| Crystal | Symmetry | System | Functional | Force from third-order IFCs as % of that from second-order IFCs at classical thermal displacements | Four-phonon scattering as a percentage of all scattering of heat-carrying phonons | Percentage of lattice thermal conductivity from wave-like tunnelling |
|---|---|---|---|---|---|---|
| Nd3NiAlS7 | P63 | at 300 K | r²SCAN | 18 | 5 | 11 |